Computed values

## BiInTe (Pnma, orthorhombic)
r2SCAN + spin-orbit coupling results
remark: The undoped crystal's own electrons and holes change the coefficient by 10 μV/K or more up to 10¹⁹ per cm³ at 600 K and up to 10²⁰ at 900 K, and the second set's often at heavier doping and lower temperature too. Those values, of which some even have their sign reversed, hang on the gap, and on giving electrons and holes the same relaxation time. r2SCAN usually makes a gap too narrow. HSE06 gives these bands a gap of 0.37 eV
300 K conductivity-to-relaxation-time ratio (undoped): 0.0098 ×10¹⁸ per Ω m s
600 K conductivity-to-relaxation-time ratio (undoped): 0.41 ×10¹⁸ per Ω m s
900 K conductivity-to-relaxation-time ratio (undoped): 1.8 ×10¹⁸ per Ω m s

## B2 WMo (Pm-3m), +2% biaxial strain in the (001) plane
r2SCAN meta-GGA results
remark: without LO-TO splitting
highest Γ-point phonon frequency: 179 cm^-1

## BiAlSeCl4 (I-4, tetragonal), at 300 K
r2SCAN+rVV10 results
50% thermal conductivity accumulation frequency at 100 nm grain size: 17 cm^-1
90% thermal conductivity accumulation frequency at 100 nm grain size: 58 cm^-1

## La4LuBiV6O24 (F222, orthorhombic)
HSE06 hybrid DFT results
calculated band gap Eg: 4.38 eV

## Sr2Fe(CN)2 (Ibam)
r2SCAN meta-GGA results
me*[100]: 0.98 m_0
c-axis electron effective mass: 4.3 m_0
me* along b: 6.2 m_0

## Ta5Mn4Rh (P4/mmm, tetragonal)
MACE-MPA-0 (machine-learned potential) results
volume per atom: 14.7 Å3/atom

## CsCl-type ThAs
r2SCAN meta-GGA results
Th-site μ_spin magnitude (incl. SOC): 0.24 Bohr magnetons
total spin magnetization with SOC: 0.50 μB per formula unit

## Hf4RhZn (P4/mmm)
r2SCAN meta-GGA results
λ at the reflectance dip: 700 nm
reflectivity at the dip: 46 %